Computed values

| Formula | Symmetry | Case | Functional | Remark | Result |
|---|---|---|---|---|---|
| Fm-3m ZrB12(110) on Ima2 Ca2Al2O5(010) | - | - | r2SCAN+rVV10 | - | shortest distance across the interface 1.43 Å; interfacial dipole 1.80 eV |
| YPSe | Pnma | - | DFT-HSE06 | - | computed E_g^dir 0.56 eV; computed E_g (with SOC) 0.33 eV; computed min. direct gap (incl. SOC) 0.55 eV |
| BaAg2GeSeS3 | Cm | - | r2SCAN+SOC | The undoped crystal's own electrons and holes change the coefficient by 10 μV/K or more up to 10¹⁸ per cm³ at 900 K, and the second set's often at heavier doping and lower temperature too. Those values hang on the gap, and on giving electrons and holes the same relaxation time. r2SCAN usually makes a gap too narrow. HSE06 gives these bands a gap of 1.44 eV | Seebeck coefficient S (undoped, DOS scattering, 600 K) -637 uV/K; Seebeck coefficient S (undoped, DOS scattering, 900 K) -445 uV/K |
| ordered In0.8Al0.2P0.2As0.8 | R3m | under uniaxial strain of -3% in the [11-20] direction, other dimensions fixed | DFT-r2SCAN | without LO-TO splitting | maximum zone-center phonon frequency (no LO-TO splitting) 371 cm⁻¹ |